Calculated properties

With r²SCAN, we obtain for AgMg$_6$Sn$_5$ [Cmmm, orthorhombic] a states at the Fermi level of 0.33 per eV per atom.
With r²SCAN, we obtain for a dilute Pt solute in Ag$_2$InMg [Fm$\bar{3}$m, cubic] (remark: it replaces Ag) a heat of solution at saturation of 0.23 eV and a change of volume of -4.4 Å³ per solute atom.
With revTPSS, we obtain for AgSr$_2$Zn [Fm$\bar{3}$m, cubic] a computed band gap of 0.0 eV.
Calculations on Cs$_2$HfLa$_2$Se$_6$ [C2/m, monoclinic] with r2SCAN+rVV10 yield an electrons per atom (filled shells, Cs 5p) of 6.0, a band centre from the valence band top (filled shells, Cs 5p) of -8.01 eV, an electrons per atom (filled shells, La 5d) of 1.7, an electrons per atom (filled shells, La 4f) of 0.2, a band centre from the valence band top (filled shells, La 4f) of -0.76 eV and an electrons per atom (filled shells, Hf 5d) of 2.5.
With r2SCAN+rVV10 with HSE06 band edges, we obtain for Se on P's site in AgIn3P2Se2 [P-4m2] a transition level above valence band (+1/0) of 0.93 eV and a transition level below conduction band (+1/0) of 0.01 eV.
Calculations on Br$_{12}$MgMn$_5$ [C2/m, monoclinic] with r2SCAN+U+rVV10 shifted to the HSE06 gap yield a refractive index at long wavelengths of 1.93, an electronic permittivity of 3.72, a refractive index at 589 nm of 1.97, a birefringence at long wavelengths of 0.041, a birefringence at 589 nm of 0.046 and a Abbe number of 31.
Calculations on Al$_5$Ni$_6$Zn [Cmmm, orthorhombic] with r²SCAN yield an elastic constant (C44) of 132 GPa, an elastic constant (C55) of 133 GPa and an elastic constant (C66) of 30.8 GPa.
Calculations on F$_2$O$_2$Sn$_3$ [Pnma, orthorhombic] with r2SCAN+rVV10 yield a density of 5.07 g/cm³.
With TASK, we obtain for GeHfO$_4$ [I4$_1$/amd, tetragonal] a mean electron effective mass of 0.54 m_e.
Calculations on V$_{Y}$ (q = 0) in A-site-ordered perovskite Al$_4$Mn$_3$O$_{12}$Y (Y-rich) with r2SCAN+U yield a change of net moment of 3 μB.
Calculations on OSSb [I4/mmm, tetragonal] with r²SCAN yield a volume of 17 Å³/atom.
Calculations on silicon-boron-hydrogen glass (6 at.% Si, 60 at.% B and 34 at.% H, mass density 1.976 g cm⁻³) with r2SCAN+rVV10 (remark: a learned potential made the glass) yield a mean Born charge (B) of -0.03 e, a mean Born charge (H) of -0.31 e and a mean Born charge (Si) of 2.32 e.
With r²SCAN, we obtain for LaNbSi [I4/mmm, tetragonal] a net magnetic moment of 0.0 μB/atom.
Calculations on SmZn$_2$ [Imma, orthorhombic] with r²SCAN yield a states at the Fermi level of 0.77 per eV per atom.
With TM, we obtain for IrNb$_2$PtSi$_2$ [Pmc2$_1$, orthorhombic] (1 + 1 superlattice) a density of states within about 0.4 eV of the Fermi level of 0.478 states/eV per atom.
With r2SCAN+rVV10, we obtain for Bi$_3$NiTe [P2$_1$/m, monoclinic] a permittivity at 633 nm (ε1) of 6.3 and a permittivity at 633 nm (ε2) of 26.
Calculations on the 121Sb Mössbauer spectrum of Ba3Pt2Sb3 [Cmcm] with r2SCAN+rVV10 yield a mean isomer shift against InSb of 0.74 mm/s.
Calculations on Sr$_3$GeO(010) [Pnma] with an YbHg(100) [Pm$\bar{3}$m] overlayer with r2SCAN+rVV10 with HSE06 band edges (remark: this method failed a lab check: a barrier's change between two metals on one substrate) yield an electron barrier of 0.489 eV and a hole barrier of 0.168 eV.
Calculations on Rh substituting for Nb in C15 NbCo2 [Fd-3m] (1 in 8) with HSE06 (remark: doubtful: the cells may be in different spin or electronic states, so their differences needn't come from the stated change) yield a density of states within about 0.4 eV of the Fermi level of 0.448 states/eV per atom and a net spin moment of the cell of 36.29 μB.
With HSE06, we obtain for CoPtZnZr [F$\bar{4}$3m, cubic] a net magnetic moment of 0.3 μB/atom.
With r²SCAN, we obtain for AuLaTe$_2$ [Pnnm, orthorhombic] a formation energy of -1.2 eV/atom.
With r²SCAN, we obtain for Ge$_3$Ru$_2$Sr [Cmcm, orthorhombic] a colour CIELAB (L*) of 73, a colour CIELAB (a*) of 2, a colour CIELAB (b*) of 5 and a colour CIELAB (C*) of 5.
With r2SCAN with HSE06 band edges, we obtain for Zr$_{Sc}$ in AgScSe$_2$ [P$\bar{3}$m1, trigonal] a zero phonon line (hole capture at charge 0) of 1.28 eV, a relaxation energy (hole capture at charge 0) of 0.19 eV, a mean phonon energy (hole capture at charge 0) of 25 meV, a lower bound on the Huang Rhys factor (hole capture at charge 0) of 7.4, a classical barrier to nonradiative capture (hole capture at charge 0) of 1.62 eV and an emission peak if radiative (hole capture at charge 0) of 1.10 eV.
With r²SCAN, we obtain for In$_4$MgRh [Pmma, orthorhombic] an absorption of a small sphere in water (400 to 700 nm) of 11 μm²/μm³ and an absorption of a small sphere in water (700 to 1350 nm) of 3.3 μm²/μm³.
Calculations on the Zn$_{0.125}$Cd$_{0.625}$Mg$_{0.25}$Te/In$_x$Al$_{1-x}$Sb (x = 0.875) heterojunction, pseudomorphic on InSb(110) with HSE06+SOC yield a hole barrier from the first layer into the second of -0.845 eV, a computed first layer's gap of 1.594 eV and a computed second layer's gap of 0.216 eV.
With spin-polarised G₀W₀@HSE06, we obtain for Cu2ZnMn(AsO4)2 [C2/m] (start: HSE06) a margin from the conduction edge up to the lowest empty d level by G0W0 from HSE06 of 3.45 eV.
With r2SCAN+rVV10, we obtain for Br [Cmce, orthorhombic] a field gradient Vzz (Br) of 95.2 ×10²¹ V/m², a field gradient's asymmetry (Br) of 0.22, a quadrupole coupling size (Br) of 711 MHz and a highest NQR line (Br) of 358 MHz.
Calculations on the TiTc(100) [Pm$\bar{3}$m]/TiSi(001) [Pnma] interface, coincidence cell 4 with r2SCAN+rVV10 yield a work of separation of 5.13 J/m², a shortest distance across of 2.30 Å and a contact potential of 0.117 eV.
Calculations on CePt [Cmcm, orthorhombic] with r²SCAN yield a states at the Fermi level of 1.84 per eV per atom.
Calculations on cubic spinel Ga$_2$O$_4$Zn with B3LYP yield a computed least direct gap of 4.68 eV.
With r²SCAN, we obtain for Ga$_2$O$_{12}$Se$_4$Sr [P$\bar{1}$, triclinic] a r2SCAN gap without the coupling of 4.67 eV.
With r²SCAN, we obtain for GeMg$_2$Rh [P6$_3$/mmc, hexagonal] a plasma frequency of 5.15 eV, a rms Fermi velocity of 8.56 ×10⁵ m/s, a resistivity times mean free path of 16.9 ×10⁻¹⁶ Ω m², a lowest plasma frequency of 1.48 eV, a highest plasma frequency of 6.22 eV and a resistivity times mean free path along best axis of 11.8 ×10⁻¹⁶ Ω m².